Computed values

r2SCAN meta-GGA predicts that Ti<sub>2</sub>Cu<sub>3</sub>Ga<sub>3</sub> (Pmmm, No. 47) has a mean interband ε2 from 800 to 2500 nm of 29.
r2SCAN meta-GGA gives RhPdGe2 (Pmc21) a mean interband ε2 from 800 to 2500 nm of 21.
r2SCAN meta-GGA gives Mg2Pd4Pt3 (C2/m) a mean interband ε2 from 800 to 2500 nm of 47.
r2SCAN meta-GGA gives YPd<sub>12</sub>Bi<sub>3</sub> (P4/mmm, No. 123) a mean interband ε2 from 800 to 2500 nm of 41.